DFT results

| formula | theory | remark | result |
|---|---|---|---|
| amorphous In19Sb8Te73 | r2SCAN with HSE06's shift | a learned potential made the glass; this method failed a lab check: Tauc gap, between like materials | computed Tauc bandgap E_g 0.735 eV |
| melt-quenched amorphous Ge19Sb22Te59 (at.%) | r2SCAN with HSE06's shift | a learned potential made the glass; this method failed a lab check: Tauc gap, between like materials | computed Tauc bandgap E_g 0.595 eV |
| melt-quenched amorphous SiO2–GeO2–Al2O3 (89.7 mol% SiO2, 7.2 mol% GeO2, 3.1 mol% Al2O3) | r2SCAN with HSE06's shift | a learned potential made the glass | computed Tauc bandgap E_g 6.710 eV; n (λ = 633 nm) 1.455 |
| amorphous Si70P21Ca9 oxide | r2SCAN with HSE06's shift | a learned potential made the glass | computed Tauc bandgap E_g 7.448 eV; n (λ = 633 nm) 1.498 |
| melt-quenched amorphous HfO2–La2O3–SiO2 (70.6 mol% HfO2, 17.6 mol% La2O3, 11.8 mol% SiO2) | r2SCAN with HSE06's shift | a learned potential made the glass | computed Tauc bandgap E_g 5.66 eV; n (λ = 633 nm) 2.013 |
| melt-quenched amorphous Hf0.57La0.43O1.05N0.49 | r2SCAN with HSE06's shift | a learned potential made the glass | computed Tauc bandgap E_g 3.484 eV; n (λ = 633 nm) 2.309 |
| melt-quenched amorphous Ge37Si18Se45 (at.%) | r2SCAN with HSE06's shift | a learned potential made the glass; this method failed a lab check: Tauc gap, between like materials | computed Tauc bandgap E_g 0.971 eV |
| melt-quenched amorphous TiO2–Al2O3–La2O3 (67.5 mol% TiO2, 16.6 mol% Al2O3, 15.9 mol% La2O3) | r2SCAN with HSE06's shift | a learned potential made the glass | computed Tauc bandgap E_g 4.406 eV; n (λ = 633 nm) 2.106 |